TlRbCs$_2$O$_3$ in C2/m
functional: r²SCAN+rVV10
electron effective mass along a direction 15° from [101]: 0.43 m_0
m$_e$* along b: 0.48 m_0
electron effective mass along a direction 8° from [10$\bar{1}$]: 0.64 m_0

SnCu$_3$O$_4$ in I$\bar{4}$2m
functional: r²SCAN+U
μ$_{0M}$: 0.12 T
spin polarization at E$_F$: -92 %

LaPS$_4$ in P2$_1$/m
functional: HSE
calculated minimum vertical gap between the valence and conduction bands: 3.13 eV
calculated band gap with SOC: 3.09 eV

Pb$_3$BeS$_4$ in P$\bar{4}$3m
functional: rMGGAC
remark: doubtful: so small a gap may close between the k-points
photon energy at which the absorption coefficient reaches 10 μm⁻¹: 1.882 eV
power reflection coefficient at 589 nm: 28.75 %
n at 589 nm: 2.919
k at 589 nm: 1.015
n at 193 nm: 1.308
k at 193 nm: 1.732

FeCuKS$_2$ in I$\bar{4}$m2
functional: r²SCAN shifted to the HSE06 gap
long-wavelength refractive index: 2.26
ε$_{inf}$: 5.12
n at 589 nm: 2.40
static electronic birefringence: 0.194
double refraction for 589 nm light: 0.224
absorption threshold for vertical transitions at α = 1 μm⁻¹: 2.74 eV

Sn$_3$Ba$_5$ in I4/mcm, electrons as charge carriers
functional: r²SCAN + SOC
remark: The undoped crystal's own electrons and holes change the coefficient by 10 μV/K or more up to 10²⁰ per cm³ at 300 K, up to 10²¹ at 600 K and up to 10²¹ at 900 K, and the second set's often at heavier doping and lower temperature too. Those values, of which some even have their sign reversed, hang on the overlap, and on giving electrons and holes the same relaxation time. r2SCAN can close a real gap. HSE06 gives these bands no gap
thermoelectric power (TEP) at 300 K with doping of 1e+18 per cubic centimetre: 34 uV/K
thermoelectric power (TEP) at 300 K with doping of 1e+19 per cubic centimetre: 33 uV/K
thermoelectric power (TEP) at 300 K with doping of 1e+20 per cubic centimetre: 19 uV/K
thermoelectric power (TEP) at 300 K with doping of 1e+21 per cubic centimetre: -44 uV/K

AuCuSe$_4$ in P2$_1$/m, S$_{\mathrm{Se}}$ defect, at (0.65, 0.25, 0.07), Wyckoff 2e, for the growth condition that minimizes the defect's E$_f$
functional: r²SCAN with HSE06 band edges
defect formation energy at the valence band maximum (q = 0): 0.19 eV

Au$_2$Rh$_2$Ca$_7$ in Imm2
functional: r²SCAN
CIE L*: 79
a*: -1
b* (CIELAB color): 5
CIELAB chroma C*: 5

Cs2CoTiS4 in Fddd
functional: r²SCAN+rVV10
Cs 5p orbital occupancy per atom: 6.0
band center ε_5p − E$_{VBM}$ of occupied Cs states: -7.66 eV
Co 3d orbital occupancy per atom: 7.4
band center ε_3d − E$_{VBM}$ of occupied Co states: -2.42 eV
Ti 3d orbital occupancy per atom: 2.8
S 3p orbital occupancy per atom: 4.9

Sn$_5$Ba in Immm
functional: r²SCAN
V$_{zz}$ at the Ba nucleus: -3.71 ×10²¹ V/m²
Ba quadrupolar asymmetry parameter η$_Q$: 0.53
magnitude of the Ba quadrupole coupling constant: 21.2 MHz
highest zero-field quadrupole resonance frequency of the Ba nuclei: 11.1 MHz

MgZrZnSn in P-1
functional: GGA-PBEsol
atomic volume: 19.1 Å³ per atom

Bi2SeSI2 in Pm
functional: r²SCAN+rVV10
enthalpy of formation: -0.47 eV atom⁻¹